Calculated properties

SrCu4P2 (R-3m, No. 166) / MS0 / conventional cell volume (hexagonal axes, Z = 3) 324.7 Å³
TiCoPt2Al2 (Amm2, No. 38) / PET-OMat-S (machine-learned potential) / conventional cell volume 170.9 Å³ / number of atoms in the cell 12 / volume per atom 14.24 Å³
KAgO (P63/mmc, No. 194) / PBEsol / conventional cell volume 110.9 Å³ / number of atoms in the cell 6 / volume per atom 18.49 Å³
C15 HfZn2 (Fd-3m, No. 227) / RPBE / conventional cell volume (24 atoms) 404.5 Å³
Ca2ZnNAs (P21/m, No. 11) / PET-OMat-S (machine-learned potential) / conventional cell volume (Z = 2) 200.3 Å³
NaAlSi (P4/nmm, No. 129) / LDA / conventional cell volume (6 atoms) 119.3 Å³ / volume per atom 19.88 Å³
Zr2Cu2Si2AsP (P4mm) / PET-OMat-S (machine-learned potential) / conventional cell volume 126.2 Å³ / number of atoms in the cell 8
AgBiTi2O6 (Cm, No. 8) / r2SCAN / conventional cell volume (Z = 4) 481.2 Å³